rhombohedral Bi1 Sb1 Se1 Te2 (R3m) by PBE+D3(BJ) -> conventional cell volume (hexagonal axes) 458.2 Å³, number of atoms in the cell 15
orthorhombic Sb2 Sr2 Zn1 (Ibam) by r2SCAN meta-GGA -> conventional cell volume (20 atoms) 641.1 Å³, volume per atom 32.05 Å³
CdAl4As4Te (R3m) by mBEEF -> conventional cell volume (hexagonal axes, 30 atoms) 744.8 Å³
orthorhombic Mn1 N2 V1 (Cmcm) by r2SCAN meta-GGA -> conventional cell volume (16 atoms) 141.8 Å³
trigonal H4 Pd1 Ra2 (P3̄m1) by r2SCAN meta-GGA -> conventional cell volume (Z = 2) 276.9 Å³
hexagonal Bi2 Fe1 Zr6 (P6̄2m) by r2SCAN meta-GGA -> conventional cell volume (Z = 1) 200.9 Å³, volume per atom 22.32 Å³
Mo2Si (I4/mcm) by r2SCAN meta-GGA -> conventional cell volume (12 atoms) 173.1 Å³, volume per atom 14.43 Å³
orthorhombic Ag1 La3 Si2 (Pnma) by r2SCAN meta-GGA -> conventional cell volume (24 atoms) 663.6 Å³, volume per atom 27.65 Å³
cubic Ir1 Ni1 Zn1 Zr1 (F4̄3m) by HSE06 hybrid DFT -> conventional cell volume (16 atoms) 239.7 Å³
orthorhombic La3 S1 Sb2 (Fddd) by rev-vdW-DF2 -> conventional cell volume (Z = 16) 2994 Å³
rhombohedral Al2 Mo4 Ta1 W1 (R3̄m) by r2SCAN meta-GGA -> conventional cell volume (hexagonal axes, 24 atoms) 376.1 Å³
trigonal Cu2 Mg1 S4 Si1 (P3̄m1) by MACE-MPA-0 (machine-learned potential) -> conventional cell volume (8 atoms) 157.3 Å³